Formula; Symmetry; Method; Volume of the conventional unit cell [Å³]; Number of formula units Z
Y5GaBi2; Pnma; r2SCAN+rVV10; 902.7; 4